[r²SCAN+U+rVV10] ScVCl6 (space group C2/c): magnetic moment per atom = 0.00 μB per atom